formula; symmetry; functional; result
ordered Hf₀.₅Ti₀.₅WO₄; No. 10; DFT-PBEsol; "cell volume 135.7 Å³; number of atoms in the cell 12"
Cd₂SeS; No. 115; DFT-PBEsol; "cell volume 105.9 Å³; number of formula units Z 1"
LaRh₂Al₉ intermetallic; No. 191; DFT-r2SCAN; "cell volume 220.9 Å³; number of atoms in the cell 12; volume per atom 18.41 Å³"
K₂SrB₃CN₂; No. 5; r²SCAN+rVV10; "cell volume 446.2 Å³; number of formula units Z 2"